Within PET-MAD-S 1.6 (machine-learned potential), Ti4InSnC2 in P-6m2 is found to have a volume of the conventional unit cell of 119.9 Å³ and a number of formula units Z of 1. LiInSe2 (LISe) in I41/amd was studied in DFT (PBEsol), where its volume of the conventional unit cell (16 atoms) equals 343.9 Å³.